According to r²SCAN, the Ca-Sc-Pt compound CaScPt2 (Amm2) has a unit-cell volume of 163.6 Å³, a number of atoms in the cell of 8 and a volume per atom of 20.45 Å³.

According to MEAM (force field), TiNi2Al (Fm-3m) has a unit-cell volume (16 atoms) of 195.2 Å³.